DFT results

Formula	Space group	Method	Remark	Result
rhombohedral diindium tritelluride	R$\bar{3}$m	PBE+D4	-	unit cell volume (hexagonal axes, 15 atoms) 453.9 Å³
tetragonal AgAu$_{5}$Ga$_{2}$	I4/mmm	HISS	doubtful: it relaxed to a cell whose proportions differ from the given one's by over 8%	unit cell volume 273.2 Å³; number of atoms in the cell 16
orthorhombic potassium fluorotantalate	Pnma	r²SCAN	-	unit cell volume (Z = 4) 640.8 Å³
monoclinic Ru$_{4}$Co$_{2}$CuNiAl$_{4}$	C2/m	LDA	doubtful	unit cell volume 288.8 Å³; number of formula units Z 2; volume per atom 12.04 Å³
orthorhombic MgB$_{2}$C$_{2}$	Pnnm	r²SCAN	-	unit cell volume 91.97 Å³; number of formula units Z 2; volume per atom 9.197 Å³
orthorhombic ZnFe$_{2}$GeN$_{4}$	Pmn2$_{1}$	r²SCAN	-	unit cell volume (Z = 2) 181.9 Å³; volume per atom 11.37 Å³
tetragonal Zn$_{2}$SeTe	P$\bar{4}$m2	Stillinger-Weber (force field)	-	unit cell volume 102.6 Å³; number of formula units Z 1
rhombohedral In$_{3}$GaBP$_{5}$	R3m	PET-OMat-S (machine-learned potential)	-	unit cell volume (hexagonal axes) 668.7 Å³; number of formula units Z 3; volume per atom 22.29 Å³
SrNiGeZn2	Cmcm	MACE-MPA-0 (machine-learned potential)	-	unit cell volume (Z = 4) 388.0 Å³
orthorhombic Ba$_{2}$WPN$_{5}$	Pmc2$_{1}$	r²SCAN	-	unit cell volume 655.9 Å³; number of atoms in the cell 36
monoclinic U$_{2}$CoGe$_{2}$	C2/m	r²SCAN	-	unit cell volume (20 atoms) 387.6 Å³
orthorhombic ZnBiCl	Cmcm	rVV10	-	unit cell volume (Z = 4) 352.7 Å³; volume per atom 29.39 Å³
α-silver gallium oxide	R$\bar{3}$m	r²SCAN	-	unit cell volume (hexagonal axes) 144.4 Å³; number of formula units Z 3
monoclinic CaY$_{3}$Ru	P2$_{1}$/m	r²SCAN	-	unit cell volume (10 atoms) 301.2 Å³
hexagonal HfNiP	P$\bar{6}$m2	r²SCAN-L	-	unit cell volume 43.15 Å³; number of formula units Z 1
triclinic copper metavanadate	P$\bar{1}$	GGA-PBEsol	-	unit cell volume (9 atoms) 112.2 Å³; volume per atom 12.47 Å³
rhombohedral Ca$_{2}$AsI	R$\bar{3}$m	GGA-PBEsol	-	unit cell volume (hexagonal axes) 358.7 Å³; number of formula units Z 3
Ti8Ru3Ag	P4/mmm	HSE	-	unit cell volume (12 atoms) 187.6 Å³
cubic Ba$_{2}$Br$_{3}$Cl	Pn$\bar{3}$m	r²SCAN+rVV10	-	unit cell volume 435.2 Å³; number of formula units Z 2; volume per atom 36.27 Å³
monoclinic NiP$_{2}$S$_{6}$	P2	r²SCAN+rVV10	-	unit cell volume 195.9 Å³; number of formula units Z 1
Sr4PdSe3	R-3m	r²SCANh	-	unit cell volume (hexagonal axes, 24 atoms) 735.8 Å³
monoclinic Zr$_{2}$V$_{2}$B$_{3}$	C2/m	GGA-PBEsol	-	unit cell volume (Z = 2) 186.7 Å³
monoclinic HfZr$_{2}$BC	C2/c	HSE	-	unit cell volume 321.4 Å³; number of atoms in the cell 20; volume per atom 16.07 Å³
cubic YTiF$_{6}$	Fm$\bar{3}$m	LDA	-	unit cell volume 542.2 Å³; number of formula units Z 4